orthorhombic Al2Cs2Si3O10 (No. 43) was studied in r²SCAN, where its cell volume equals 2234 Å³ and its number of atoms in the cell equals 136.